| Crystal | Space group | System | Theory | Result |
|---|---|---|---|---|
| orthorhombic Pt$_{2}$MnLu$_{2}$ | Immm | - | r²SCAN, harmonic | ratio of the lowest phonon gap's upper edge to its lower (1 if there is no gap) by r2SCAN 1.13; zero-point energy by r2SCAN 21.3 meV per atom; vibrational entropy at 298 K by r2SCAN 212.5 J/(mol K) |
| wurtzite-derived Zn$_{2}$PN$_{3}$ | - | - | r²SCAN, harmonic | ratio of the lowest phonon gap's upper edge to its lower (1 if there is no gap) by r2SCAN 1.12; zero-point energy by r2SCAN 86.9 meV per atom; vibrational entropy at 298 K by r2SCAN 94.2 J/(mol K) |
| orthorhombic Be$_{3}$NiCo | Cmcm | element: Ni | r²SCAN, harmonic | ratio of the lowest phonon gap's upper edge to its lower (1 if there is no gap) by r2SCAN 1.26; zero-point energy by r2SCAN 73.4 meV per atom; vibrational entropy at 298 K by r2SCAN 76.5 J/(mol K); mean frequency of Ni's vibrations by r2SCAN 237 cm⁻¹; mean force constant of Ni by r2SCAN 221 N/m; root-mean-square displacement of Ni along one axis at 0 K by r2SCAN 0.0369 Å |
| double perovskite ScBa$_{2}$SbO$_{6}$ | - | element: Sb | r²SCAN, harmonic | ratio of the lowest phonon gap's upper edge to its lower (1 if there is no gap) by r2SCAN 1.07; zero-point energy by r2SCAN 58.0 meV per atom; vibrational entropy at 298 K by r2SCAN 221 J/(mol K); mean frequency of Sb's vibrations by r2SCAN 247 cm⁻¹; mean force constant of Sb by r2SCAN 565 N/m; root-mean-square displacement of Sb along one axis at 0 K by r2SCAN 0.027 Å |